1. CaBi₆V₄O₂₀ (calcium bismuth vanadium oxide) [P1̄]: r²SCAN (remark: has imaginary modes) largest imaginary phonon frequency -20 1/cm, frequency of the highest phonon mode 918 1/cm, highest zone-centre LO frequency 918 1/cm
2. Ge₄Te₃Se [P2/c]: r²SCAN+rVV10 (remark: has imaginary modes) largest imaginary phonon frequency -96 1/cm, frequency of the highest phonon mode 191 1/cm
3. Hf₆PtAl₂ intermetallic [P6̄2m]: r²SCAN (remark: has imaginary modes) largest imaginary phonon frequency -39 1/cm, frequency of the highest phonon mode 318 1/cm
4. GaAsO3 [Pcca]: r²SCAN (remark: has imaginary modes) largest imaginary phonon frequency -75 1/cm, frequency of the highest phonon mode 848 1/cm
5. BaTeF₆ [C2/m]: r²SCAN (remark: has imaginary modes) largest imaginary phonon frequency -104 1/cm, frequency of the highest phonon mode 550 1/cm
6. SrNiO3 [P63mc]: r²SCAN+U (remark: has imaginary modes) largest imaginary phonon frequency -38 1/cm, frequency of the highest phonon mode 692 1/cm, highest zone-centre LO frequency 686 1/cm
7. In₂SiF₆ [Fm3̄m]: r²SCAN (remark: has imaginary modes) largest imaginary phonon frequency -18 1/cm, frequency of the highest phonon mode 757 1/cm, highest zone-centre LO frequency 757 1/cm
8. YSnTe3 [C2/m]: r²SCAN+rVV10 (remark: has imaginary modes) largest imaginary phonon frequency -7 1/cm
9. Ba₂CaCrN₄ (barium calcium chromium nitride) [Pmmn]: r²SCAN (remark: has imaginary modes) largest imaginary phonon frequency -50 1/cm, frequency of the highest phonon mode 883 1/cm, highest zone-centre LO frequency 883 1/cm
10. BiAuOTe [P4/nmm]: r²SCAN (remark: has imaginary modes) largest imaginary phonon frequency -58 1/cm
11. AgAuS (silver gold sulfide) [P2₁/m]: r²SCAN+rVV10 (remark: has imaginary modes) largest imaginary phonon frequency -10 1/cm, frequency of the highest phonon mode 337 1/cm, highest zone-centre LO frequency 323 1/cm
12. Ba₄OSe₂S [Imma]: r²SCAN+rVV10 (remark: has imaginary modes) largest imaginary phonon frequency -81 1/cm, frequency of the highest phonon mode 276 1/cm, highest zone-centre LO frequency 276 1/cm
13. CsCl-type barium sulfide: r²SCAN+rVV10 (remark: has imaginary modes) largest imaginary phonon frequency -15 1/cm, frequency of the highest phonon mode 256 1/cm, highest zone-centre LO frequency 256 1/cm [observed: BaS (Fm-3m): zone-centre LO phonon = 246 cm⁻¹]
14. VTc2O8 [C2/m]: r²SCAN+rVV10 (remark: has imaginary modes) largest imaginary phonon frequency -29 1/cm
15. Nd4V5Si4O22 [P-1]: r²SCAN+U (remark: has imaginary modes) largest imaginary phonon frequency -23 1/cm, frequency of the highest phonon mode 1181 1/cm, highest zone-centre LO frequency 1181 1/cm
16. SrYGa₃O₇ (strontium yttrium gallium oxide) [Cmm2]: r²SCAN (remark: has imaginary modes) largest imaginary phonon frequency -69 1/cm, frequency of the highest phonon mode 831 1/cm, highest zone-centre LO frequency 831 1/cm